Calculated properties

Q: What does r²SCAN give for WGaAl4 (P6322)?
A: The intraband plasma frequency is 4.00 eV, the vF,rms is 8.33 ×10⁵ m/s, the ρλ is 26.0 ×10⁻¹⁶ Ω m², the minimum plasma energy ħω_p is 3.73 eV, the largest principal plasma frequency is 4.12 eV and the resistivity–mean free path product along the best axis is 24.0 ×10⁻¹⁶ Ω m².

Task: estimate the r²SCAN result for La8CoRuPt2 (P2/m).
Answer: intraband plasma frequency 2.46 eV, vF,rms 3.16 ×10⁵ m/s, ρλ 27.3 ×10⁻¹⁶ Ω m², minimum plasma energy ħω_p 2.16 eV, largest principal plasma frequency 2.94 eV and resistivity–mean free path product along the best axis 19.4 ×10⁻¹⁶ Ω m²

Q: What does r²SCAN give for monoclinic CaMn₃Al₉ (No. 12)?
A: The intraband plasma frequency is 2.48 eV, the vF,rms is 3.12 ×10⁵ m/s, the ρλ is 26.9 ×10⁻¹⁶ Ω m², the minimum plasma energy ħω_p is 2.31 eV, the largest principal plasma frequency is 2.58 eV and the resistivity–mean free path product along the best axis is 25.8 ×10⁻¹⁶ Ω m².

Task: estimate the r²SCAN result for orthorhombic La₂Pd₅ (No. 66).
Answer: intraband plasma frequency 2.63 eV, vF,rms 4.09 ×10⁵ m/s, ρλ 31.7 ×10⁻¹⁶ Ω m², minimum plasma energy ħω_p 1.96 eV, largest principal plasma frequency 3.20 eV and resistivity–mean free path product along the best axis 21.0 ×10⁻¹⁶ Ω m²

Task: estimate the r²SCAN result for Ni4AgZn5 (P4/mmm).
Answer: intraband plasma frequency 6.21 eV, vF,rms 7.63 ×10⁵ m/s, ρλ 10.7 ×10⁻¹⁶ Ω m², minimum plasma energy ħω_p 5.63 eV, largest principal plasma frequency 7.24 eV and resistivity–mean free path product along the best axis 8.91 ×10⁻¹⁶ Ω m²

Q: What does r²SCAN give for orthorhombic NbSn₂ (No. 70)?
A: The intraband plasma frequency is 3.18 eV, the vF,rms is 4.09 ×10⁵ m/s, the ρλ is 21.6 ×10⁻¹⁶ Ω m², the minimum plasma energy ħω_p is 2.91 eV, the largest principal plasma frequency is 3.52 eV and the resistivity–mean free path product along the best axis is 17.2 ×10⁻¹⁶ Ω m².

Q: What does r²SCAN give for tetragonal BaMgAlGe₂ (No. 119)?
A: The intraband plasma frequency is 3.75 eV, the vF,rms is 5.87 ×10⁵ m/s, the ρλ is 22.5 ×10⁻¹⁶ Ω m², the minimum plasma energy ħω_p is 2.94 eV, the largest principal plasma frequency is 4.99 eV and the resistivity–mean free path product along the best axis is 13.6 ×10⁻¹⁶ Ω m².

Task: estimate the r²SCAN+rVV10 result for tetragonal La₈GaSb₅ (No. 82).
Answer: intraband plasma frequency 1.79 eV, vF,rms 1.96 ×10⁵ m/s, ρλ 32.3 ×10⁻¹⁶ Ω m², minimum plasma energy ħω_p 1.61 eV, largest principal plasma frequency 1.88 eV and resistivity–mean free path product along the best axis 30.0 ×10⁻¹⁶ Ω m²

Task: estimate the r²SCAN result for Fr2BaZn3F12 (R-3m).
Answer: intraband plasma frequency 1.16 eV, vF,rms 1.89 ×10⁵ m/s, ρλ 72.6 ×10⁻¹⁶ Ω m², minimum plasma energy ħω_p 0.18 eV, largest principal plasma frequency 1.41 eV and resistivity–mean free path product along the best axis 48.9 ×10⁻¹⁶ Ω m²

Task: estimate the r²SCAN result for orthorhombic Zn₂InGa (No. 63).
Answer: intraband plasma frequency 8.76 eV, vF,rms 13.2 ×10⁵ m/s, ρλ 8.80 ×10⁻¹⁶ Ω m², minimum plasma energy ħω_p 7.49 eV, largest principal plasma frequency 9.54 eV and resistivity–mean free path product along the best axis 7.68 ×10⁻¹⁶ Ω m²

Q: What does r²SCAN give for hexagonal LaNi₂Au₃ (No. 191)?
A: The intraband plasma frequency is 3.28 eV, the vF,rms is 5.07 ×10⁵ m/s, the ρλ is 25.3 ×10⁻¹⁶ Ω m², the minimum plasma energy ħω_p is 3.18 eV, the largest principal plasma frequency is 3.45 eV and the resistivity–mean free path product along the best axis is 22.6 ×10⁻¹⁶ Ω m².

Task: estimate the r²SCAN result for monoclinic Zr₂Pd₄Zn₃ (No. 12).
Answer: intraband plasma frequency 3.24 eV, vF,rms 4.36 ×10⁵ m/s, ρλ 21.7 ×10⁻¹⁶ Ω m², minimum plasma energy ħω_p 2.26 eV, largest principal plasma frequency 3.77 eV and resistivity–mean free path product along the best axis 16.2 ×10⁻¹⁶ Ω m²

Task: estimate the r²SCAN result for tetragonal YCu₆Ge₂ (No. 123).
Answer: intraband plasma frequency 5.65 eV, vF,rms 7.17 ×10⁵ m/s, ρλ 11.7 ×10⁻¹⁶ Ω m², minimum plasma energy ħω_p 5.51 eV, largest principal plasma frequency 5.92 eV and resistivity–mean free path product along the best axis 11.0 ×10⁻¹⁶ Ω m²

Task: estimate the r²SCAN result for tetragonal Mg₂HfSn (No. 123).
Answer: intraband plasma frequency 5.07 eV, vF,rms 7.10 ×10⁵ m/s, ρλ 14.8 ×10⁻¹⁶ Ω m², minimum plasma energy ħω_p 4.58 eV, largest principal plasma frequency 5.30 eV and resistivity–mean free path product along the best axis 14.1 ×10⁻¹⁶ Ω m²

Task: estimate the r²SCAN result for tetragonal LaCu₂GaAl (No. 119).
Answer: intraband plasma frequency 5.15 eV, vF,rms 5.88 ×10⁵ m/s, ρλ 11.5 ×10⁻¹⁶ Ω m², minimum plasma energy ħω_p 4.04 eV, largest principal plasma frequency 5.62 eV and resistivity–mean free path product along the best axis 9.71 ×10⁻¹⁶ Ω m²

Q: What does r²SCAN give for rhombohedral Sc₃Cu₂Zn₇ (No. 166)?
A: The intraband plasma frequency is 4.87 eV, the vF,rms is 4.85 ×10⁵ m/s, the ρλ is 10.9 ×10⁻¹⁶ Ω m², the minimum plasma energy ħω_p is 4.54 eV, the largest principal plasma frequency is 5.02 eV and the resistivity–mean free path product along the best axis is 10.2 ×10⁻¹⁶ Ω m².